Calculations on Cu2CaBaP2 (space group P-3m1, trigonal) with r²SCAN yield a cell volume V (6 atoms) of 124.0 Å³.

With r²SCAN, we obtain for calcium stannate (space group Imma, orthorhombic) a cell volume V of 250.4 Å³ and a number of atoms in the cell of 20.

With MACE-MPA-0 (machine-learned potential), we obtain for TlScSe2O8 (space group P-3m1, trigonal) a unit cell volume of 225.0 Å³ and a number of atoms in the cell of 12.

With GGA-PBEsol, we obtain for AuAg3Ta6 (space group Amm2, orthorhombic) (remark: doubtful: it relaxed to a cell whose proportions differ from the given one's by over 8%) a cell volume of 343.3 Å³, a number of atoms in the cell of 20 and a volume per atom of 17.17 Å³.

With r²SCAN, we obtain for barium yttrium tantalate (space group I4/m, tetragonal) a volume of the conventional unit cell of 301.8 Å³ and a number of formula units Z of 2.

Calculations on MgZn3O4 (space group P-4m2) with LDA yield a conventional cell volume of 90.18 Å³ and a number of formula units Z of 1.

Calculations on Ta2BS2 (space group R-3m) with r2SCAN+rVV10 yield a unit cell volume (hexagonal axes, 15 atoms) of 244.9 Å³ and a volume per atom of 16.33 Å³.

Calculations on chalcopyrite silver indium selenide with GGA-PBEsol yield a unit cell volume of 436.1 Å³ and a number of atoms in the cell of 16.

Calculations on Zn2GeP2I2 (space group C2, monoclinic) with PET-OMat-S+D3(BJ) (machine-learned potential) yield a unit-cell volume (Z = 2) of 365.6 Å³.

With r2SCAN+rVV10, we obtain for Rb6AsP (space group P-6m2) a unit cell volume (8 atoms) of 324.5 Å³ and a volume per atom of 40.56 Å³.

Calculations on selenium disulfide (space group C2, monoclinic) with PBE+D3(BJ) yield a volume of the conventional unit cell of 142.2 Å³, a number of formula units Z of 2 and a volume per atom of 23.70 Å³.

With r²SCAN, we obtain for Sn4Rh2La3 (space group C2/m, monoclinic) a conventional cell volume of 472.3 Å³ and a number of formula units Z of 2.